DFT results

crystal	symmetry	case	theory	remark	result
AgVI3 (silver vanadium iodide)	R3c	-	a test of r2SCAN+U+rVV10's magnetic order (no splitting calculated)	not an altermagnet	mean altermagnetic splitting in HSE06 0.000 eV
Y-Ni-Au compound Y3NiAu	C2/m	-	r2SCAN	-	field gradient Vzz (Ni) 5.32 ×10²¹ V/m²; field gradient's asymmetry (Ni) 0.39; quadrupole coupling size (Ni) 20.8 MHz; highest NQR line (Ni) 10.7 MHz
GaSe (0001) [P-6m2] on AlNbO4 (20-1) [C2/m]	-	-	r2SCAN+rVV10	-	work of separation 0.18 J/m²; shortest distance across 2.99 Å; interface dipole -0.19 eV
PtP2S6	C2	free holes	r2SCAN + SOC	The undoped crystal's own electrons and holes change the coefficient by 10 μV/K or more up to 10¹⁸ per cm³ at 900 K, and the second set's often at heavier doping and lower temperature too. Those values hang on the gap, and on giving electrons and holes the same relaxation time. r2SCAN usually makes a gap too narrow. HSE06 gives these bands a gap of 1.85 eV	highest power factor over relaxation time (300 K) 8.7 ×10¹⁰ W/(m K² s); highest power factor over relaxation time (600 K) 20 ×10¹⁰ W/(m K² s); highest power factor over relaxation time (900 K) 26 ×10¹⁰ W/(m K² s)
Pd-Cu-In compound Pd3Cu2In2	R-3m	+1% equibiaxial strain in (0001)	r2SCAN	-	density of states within about 0.2 eV of the Fermi level 0.344 states/eV per atom; energy relative to the unstrained cell 2.655 meV/atom; mean in-plane stress, positive in tension 2.667 GPa
Ba3SrGe2O8	P-3m1	electrons	r2SCAN + SOC	-	Seebeck coefficient at 300 K (doping 1e+18 per cm³) -377 μV/K; Seebeck coefficient at 300 K (doping 1e+19 per cm³) -189 μV/K; Seebeck coefficient at 300 K (doping 1e+20 per cm³) -57 μV/K
alpha-SnO	P4/nmm	-3% [110] uniaxial strain	rVV10	-	energy relative to the unstrained cell 8.371 meV/atom; uniaxial stress, positive in tension -4.810 GPa
KU2Se6 (potassium uranium selenide)	Pnma	-	r2SCAN+rVV10	the magnetic order is undecided	largest atomic moment 1.96 μB; magnetisation 0.00 T; lead of parallel spins over the best other order -1 meV per magnetic atom
ZnMnBr4	R-3m	-	r2SCAN+U+rVV10	-	quadrupole coupling size (Mn) 0.922 MHz; highest NQR line (Mn) 0.267 MHz
β-CaB4O7	-	O(i)	r2SCAN with HSE06 band edges	further charges may be stable	zero phonon line (electron capture at charge 0) 4.44 eV; classical barrier to nonradiative capture (electron capture at charge 0) 0.01 eV
CsYCoSe3	Cmcm	-	r2SCAN+rVV10	-	field gradient Vzz (Cs) 5.73 ×10²¹ V/m²; field gradient's asymmetry (Cs) 0.67; quadrupole coupling size (Cs) 0.475 MHz; highest NQR line (Cs) 0.097 MHz; field gradient Vzz (Y) 3.10 ×10²¹ V/m²; field gradient's asymmetry (Y) 0.18
Ti2Mn2CoRhGe2	P-4m2	-	r2SCAN	-	elastic constant (C11) 389 GPa; elastic constant (C12) 134 GPa; elastic constant (C13) 142 GPa; elastic constant (C33) 386 GPa; elastic constant (C44) 128 GPa; elastic constant (C66) 122 GPa
Ca4CeN4 (calcium cerium nitride)	C2/m	-	r2SCAN shifted to the HSE06 gap	-	refractive index at long wavelengths 2.65; electronic permittivity 7.02; refractive index at 589 nm 2.85; birefringence at long wavelengths 0.168; birefringence at 589 nm 0.251; onset of direct absorption at 1 per μm 1.52 eV
SrMgF4 (strontium magnesium fluoride)	Cmc21	S(F), Wyckoff site 4a, (x, y, z) = (0, 0.08, 0.57), atomic chemical potentials minimizing the defect formation energy	r2SCAN with HSE06 band edges	further charges may be stable	formation energy with Fermi level in mid gap 2.44 eV
C32H22O2	P-1	-	r2SCAN+rVV10	-	nearest neighbours (C–H) 1.08 Å; nearest neighbours (C–O) 1.22 Å; nearest neighbours (C–C) 1.35 Å
Mn-Sn compound Mn3Sn	Pm-3m	-	HSE06	not the ground state	lowest optical phonon at the zone centre (negative if imaginary) 138.8 cm⁻¹